Computed values

Compound & Symmetry & System & Functional & Result \\
\hline
Sr4Te3Se & P2/c & at 300 K & r²SCAN+rVV10 & κ$_{lat}$ (a axis) 5.7 W/(m K); lattice thermal conductivity along [010] 5.3 W/(m K); LTC along the c-axis 5.6 W/(m K) \\
AgAlSi$_{3}$O$_{8}$ & P-1 & T/K = 300 & r2SCAN & lattice thermal conductivity along [010] 1.6 W/(m K); LTC along the c-axis 1.4 W/(m K) \\